Calculated properties

## C14H17ClO3S (P2_1)
r²SCAN+rVV10 shifted to the HSE06 gap results
refractive index at long wavelengths: 1.68
electronic permittivity: 2.84
refractive index at 589 nm: 1.71
birefringence at long wavelengths: 0.091
birefringence at 589 nm: 0.104
Abbe number: 36

## KMnO8Sn3 (Cm)
r²SCAN+U shifted to the HSE06 gap results
refractive index at long wavelengths: 1.93
electronic permittivity: 3.72
refractive index at 589 nm: 1.93
birefringence at long wavelengths: 0.090
birefringence at 589 nm: 0.074
onset of direct absorption at 1 per μm: 1.56 eV

## AsBO3 (P2_1/c)
r²SCAN+rVV10 shifted to the HSE06 gap results
refractive index at long wavelengths: 1.79
electronic permittivity: 3.22
refractive index at 589 nm: 1.82
birefringence at long wavelengths: 0.085
birefringence at 589 nm: 0.092
Abbe number: 41

## CsRbHgBr4 (P21/m)
r²SCAN+rVV10 shifted to the HSE06 gap results
refractive index at long wavelengths: 1.82
electronic permittivity: 3.30
refractive index at 589 nm: 1.88
birefringence at long wavelengths: 0.035
birefringence at 589 nm: 0.039
Abbe number: 18

## C19H13ClO2 (P2_1)
r²SCAN+rVV10 shifted to the HSE06 gap results
refractive index at long wavelengths: 1.90
electronic permittivity: 3.60
refractive index at 589 nm: 1.99
birefringence at long wavelengths: 0.249
birefringence at 589 nm: 0.290
Abbe number: 12

## ordered Na0.5Li0.5PbCl3 (R3)
r²SCAN shifted to the HSE06 gap with spin–orbit coupling results
refractive index at long wavelengths: 1.95
electronic permittivity: 3.82
refractive index at 589 nm: 2.02
birefringence at long wavelengths: 0.036
birefringence at 589 nm: 0.042
Abbe number: 19

## GdRbSeTe (R3m)
r²SCAN+rVV10 shifted to the HSE06 gap results
refractive index at long wavelengths: 2.41
electronic permittivity: 5.81
refractive index at 589 nm: 2.68
birefringence at long wavelengths: 0.150
birefringence at 589 nm: 0.300
onset of direct absorption at 1 per μm: 2.44 eV

## AlInS3 (P6_1)
r²SCAN shifted to the HSE06 gap results
refractive index at long wavelengths: 2.26
electronic permittivity: 5.13
refractive index at 589 nm: 2.37
birefringence at long wavelengths: 0.012
birefringence at 589 nm: 0.011
Abbe number: 16

## CeCu2F8Tl (I422)
r²SCAN+U shifted to the HSE06 gap results
refractive index at long wavelengths: 1.87
electronic permittivity: 3.51
birefringence at long wavelengths: 0.204
birefringence at 589 nm: 1.772
onset of direct absorption at 1 per μm: 1.92 eV

## RbK2AsO4 (I-42m)
r²SCAN shifted to the HSE06 gap results
refractive index at long wavelengths: 1.58
electronic permittivity: 2.50
refractive index at 589 nm: 1.60
birefringence at long wavelengths: 0.004
birefringence at 589 nm: 0.004
Abbe number: 52

## Na2O4PuSr (P2/m)
r²SCAN shifted to the HSE06 gap results
refractive index at long wavelengths: 1.84
electronic permittivity: 3.37
refractive index at 589 nm: 1.87
birefringence at long wavelengths: 0.166
birefringence at 589 nm: 0.183
Abbe number: 32

## Cs2MnSnTe4 (Fddd)
r²SCAN+rVV10 shifted to the HSE06 gap results
refractive index at long wavelengths: 2.47
electronic permittivity: 6.12
refractive index at 589 nm: 2.92
birefringence at long wavelengths: 0.230
birefringence at 589 nm: 0.345
onset of direct absorption at 1 per μm: 1.73 eV

## ordered Mg0.5Zn0.5TiO3 (R3)
r²SCAN shifted to the HSE06 gap results
refractive index at long wavelengths: 2.12
electronic permittivity: 4.51
refractive index at 589 nm: 2.18
birefringence at long wavelengths: 0.156
birefringence at 589 nm: 0.173
Abbe number: 28

## AsLaSe3 (Pnma)
r²SCAN shifted to the HSE06 gap results
refractive index at long wavelengths: 4.02
electronic permittivity: 16.2
refractive index at 589 nm: 5.41
birefringence at long wavelengths: 0.493
birefringence at 589 nm: 0.650
onset of direct absorption at 1 per μm: 1.19 eV

## Br3MnNa (Ama2)
r²SCAN+U+rVV10 shifted to the HSE06 gap results
refractive index at long wavelengths: 1.72
electronic permittivity: 2.95
refractive index at 589 nm: 1.75
birefringence at long wavelengths: 0.035
birefringence at 589 nm: 0.038
Abbe number: 31

## LiRhSe2 (P-3m1)
r²SCAN shifted to the HSE06 gap results
refractive index at long wavelengths: 3.63
electronic permittivity: 13.2
refractive index at 589 nm: 4.23
birefringence at long wavelengths: 0.450
birefringence at 589 nm: 1.554
onset of direct absorption at 1 per μm: 1.55 eV

## Li2MgHgI6 (R3)
r²SCAN+rVV10 shifted to the HSE06 gap results
refractive index at long wavelengths: 2.14
electronic permittivity: 4.58
refractive index at 589 nm: 2.26
birefringence at long wavelengths: 0.209
birefringence at 589 nm: 0.277
onset of direct absorption at 1 per μm: 2.85 eV

## CsCuRb4Sb2 (R-3m)
r²SCAN+rVV10 shifted to the HSE06 gap results
refractive index at long wavelengths: 2.52
electronic permittivity: 6.38
refractive index at 589 nm: 3.39
birefringence at long wavelengths: 0.346
birefringence at 589 nm: 0.908
onset of direct absorption at 1 per μm: 1.96 eV

## AsBrHg3S4 (P6_3mc)
r²SCAN shifted to the HSE06 gap results
refractive index at long wavelengths: 2.54
electronic permittivity: 6.44
refractive index at 589 nm: 2.77
birefringence at long wavelengths: 0.308
birefringence at 589 nm: 0.415
onset of direct absorption at 1 per μm: 2.62 eV

## C21H13CdNO4 (P-1)
r²SCAN+rVV10 shifted to the HSE06 gap results
refractive index at long wavelengths: 1.89
electronic permittivity: 3.57
refractive index at 589 nm: 1.98
birefringence at long wavelengths: 0.503
birefringence at 589 nm: 0.607
Abbe number: 12

## Ca2O8Pd3 (R-3m)
r²SCAN shifted to the HSE06 gap results
refractive index at long wavelengths: 2.39
electronic permittivity: 5.71
refractive index at 589 nm: 2.53
birefringence at long wavelengths: 0.229
birefringence at 589 nm: 0.256
Abbe number: 12

## Sr2Ca(BO3)2 (R-3m)
r²SCAN shifted to the HSE06 gap results
refractive index at long wavelengths: 1.71
electronic permittivity: 2.92
refractive index at 589 nm: 1.73
birefringence at long wavelengths: 0.059
birefringence at 589 nm: 0.062
Abbe number: 58

## K2O3Pb (P6_3/mcm)
r²SCAN shifted to the HSE06 gap results
refractive index at long wavelengths: 2.01
electronic permittivity: 4.03
refractive index at 589 nm: 2.13
birefringence at long wavelengths: 0.056
birefringence at 589 nm: 0.066
onset of direct absorption at 1 per μm: 2.73 eV

## CeF6La (Amm2)
r²SCAN+U shifted to the HSE06 gap results
refractive index at long wavelengths: 1.59
electronic permittivity: 2.53
refractive index at 589 nm: 1.60
birefringence at long wavelengths: 0.012
birefringence at 589 nm: 0.012
Abbe number: 99

## FMnRaSb (P4/nmm)
r²SCAN+rVV10 shifted to the HSE06 gap results
refractive index at long wavelengths: 2.71
electronic permittivity: 7.33
refractive index at 589 nm: 3.09
birefringence at long wavelengths: 0.292
birefringence at 589 nm: 0.353
onset of direct absorption at 1 per μm: 1.64 eV

## Ca2F8MoNa (Cmmm)
r²SCAN+U shifted to the HSE06 gap results
refractive index at long wavelengths: 1.47
electronic permittivity: 2.17
refractive index at 589 nm: 1.48
birefringence at long wavelengths: 0.033
birefringence at 589 nm: 0.034
Abbe number: 68

## Co2CrS4 (Imma)
r²SCAN shifted to the HSE06 gap results
refractive index at long wavelengths: 3.33
electronic permittivity: 11.1
refractive index at 589 nm: 4.88
birefringence at long wavelengths: 0.193
birefringence at 589 nm: 1.101
onset of direct absorption at 1 per μm: 1.96 eV

## NiPbZr half-Heusler
r²SCAN shifted to the HSE06 gap with spin–orbit coupling results
refractive index at long wavelengths: 4.60
electronic permittivity: 21.2
refractive index at 589 nm: 4.67
onset of direct absorption at 1 per μm: 0.92 eV
calculated onset above band gap: 0.52 eV
onset of direct absorption at 10 per μm: 1.32 eV

## BiIn2O8Ta (Cmmm)
r²SCAN shifted to the HSE06 gap results
refractive index at long wavelengths: 2.20
electronic permittivity: 4.85
refractive index at 589 nm: 2.38
birefringence at long wavelengths: 0.254
birefringence at 589 nm: 0.260
onset of direct absorption at 1 per μm: 2.25 eV

## AlGaMgO4 (P4_122)
r²SCAN shifted to the HSE06 gap results
refractive index at long wavelengths: 1.75
electronic permittivity: 3.05
refractive index at 589 nm: 1.76
birefringence at long wavelengths: 0.001
birefringence at 589 nm: 0.001
Abbe number: 63

## O24P6Ta3Ti (P1)
r²SCAN+U shifted to the HSE06 gap results
refractive index at long wavelengths: 1.74
electronic permittivity: 3.04
refractive index at 589 nm: 1.86
birefringence at long wavelengths: 0.011
birefringence at 589 nm: 0.102
onset of direct absorption at 1 per μm: 2.11 eV

## KN2Pa (R-3m)
r²SCAN shifted to the HSE06 gap results
refractive index at long wavelengths: 2.36
electronic permittivity: 5.55
refractive index at 589 nm: 2.48
birefringence at long wavelengths: 0.370
birefringence at 589 nm: 0.439
Abbe number: 14